crystal; space group; method; remark; top zone-centre optical mode [cm⁻¹]
W₄CuAgGa₂; Pm; PET-OMat-S (machine-learned potential); without LO-TO splitting; 213